| formula | symmetry | theory | remark | result |
|---|---|---|---|---|
| Lu3Fe2Si3 | Cmcm | GGA-PBE | - | cell volume V (Z = 4) 551.0 Å³; volume per atom 17.22 Å³ |
| monoclinic Ag2HgSiTe3S | Cm | r²SCAN+rVV10 | - | volume of the conventional unit cell 455.7 Å³; number of atoms in the cell 16 |
| tetragonal SrEuF4 | P4/mmm | r²SCAN | - | cell volume (Z = 1) 97.50 Å³; volume per atom 16.25 Å³ |
| tetragonal CeZnAsN | P4/nmm | r²SCAN | - | unit-cell volume (8 atoms) 143.2 Å³ |
| Ga2PSb | P-4m2 | LDA | - | unit cell volume 94.54 Å³; number of formula units Z 1 |
| monoclinic NbCdI4 | C2/m | r²SCAN+D3(BJ) | doubtful: the cells may be in different spin or electronic states, so their differences needn't come from the stated change | volume of the unit cell (12 atoms) 404.8 Å³; volume per atom 33.74 Å³ |
| monoclinic In2Ta3Cl9 | C2/m | r²SCAN | - | unit cell volume (56 atoms) 1464 Å³ |
| orthorhombic RbHfTiN3 | Cmcm | r²SCAN | - | conventional cell volume 344.2 Å³; number of atoms in the cell 24 |